DFT results

At the PBE level, Cs$_4$Na$_2$Se$_3$ [C2/m] shows a volume of 39.8 Å³/atom.
At the PBEsol level, Ag$_2$Sc [I4/mmm] shows a volume of 18.0 Å³/atom.
According to PBE, AuGeYb [P6$_3$/mmc] has a density of 11.38 g/cm³, an energy above competing phases of 43 meV/atom, a cohesive energy of 3.52 eV/atom and a states at Fermi level of 0.83 per eV per atom.
According to r²SCAN+rVV10, CsLuS2 [R-3m] has a static dielectric constant of 11.4.
At the r²SCAN level, Ca2NCl [R-3m] shows a density of 2.84 g/cm³, an energy above competing phases of -135 meV/atom and a cohesive energy of 4.39 eV/atom.
According to PBEsol, AlGaNP [Pmm2] has a volume of 15.1 Å³/atom.
At the r²SCAN level, Be$_2$F$_3$O$_3$V [C2] shows a net magnetic moment of 0.00 μB/atom.
According to GW (G0W0@PBE), silicon carbide (SiC) [P3m1] ((0001)-plane biaxial strain: -1.5%) has a computed band gap of 1.06 eV. Experimentally, unstrained SiC (6H, P63mc) has a band gap of 3.02 eV (0 K, indirect).
At the r²SCAN level, Sc2BC2 [I4/mmm] shows a density of 3.48 g/cm³, an energy above competing phases of -19 meV/atom and a states at Fermi level of 0.35 per eV per atom.
According to RPBE, GePtSr [Pnma] (compare: structure) has a volume in RPBE of 22.76 Å³ per atom and a formation energy in RPBE of -0.753 eV per atom.
According to HSE06, CaO$_4$Tl$_2$ [Cmcm] has a computed least direct gap of 1.32 eV.
At the PBEsol+DMFT at 600 K, paramagnetic level, CaCrF$_6$Li [P-31c] shows a largest instantaneous local moment along one axis by DMFT of 3.01 μB, a paramagnet's largest lasting local moment along one axis by DMFT of 2.9 μB and a gap of the paramagnet by DMFT of 5.0 eV.
At the HSE06@PBE level, zinc telluride (ZnTe) shows a computed smallest direct gap of 2.254 eV. When it is measured, the band gap is 2.26 eV (cubic, 300 K).
At the r²SCAN+rVV10 level, CaCl2 [Pbcn] shows a net magnetic moment of 0.00 μB/atom.
At the HSE06@PBE level, the (11-20) surface of Zn2SSe [P3m1] (7.8 Å film) shows a surface electron affinity of 3.22 eV.
At the PBEsol level, Co$_{11}$Ti$_5$ [P4mm] ((100)-plane biaxial strain: +1.6%) shows a lattice constant c of 14.23 Å, a density of 7.914 g/cm³, a mean distance to the nearest neighbour of 2.445 Å, a shortest distance from Ti to its first shell of neighbours of 2.373 Å, a longest distance from Ti to its first shell of neighbours of 2.863 Å and a strain normal to the (100) plane of -1.963 %.